r²SCAN gives Ta2HfSe6 in C2/m, No. 12 a net magnetic moment of 0.0 μB/atom.

r²SCAN gives a (211) slab of NbSr2O4 in I4/mmm, No. 139 a surface energy of 1.0 J/m2.

r2SCAN+U gives MnSbO4 in Cmmm (at 600 K) a median speed (heat carriers along the best direction) of 4.3 km/s and a median lifetime (heat carriers along the best direction) of 3.6 ps.

r²SCAN gives a (100) slab of ScSr2O3F in P4/nmm, No. 129 (terminated by ScSr2O3F over ScSr2O3F, from the bulk band edges) a surface electron affinity of 0.1 eV.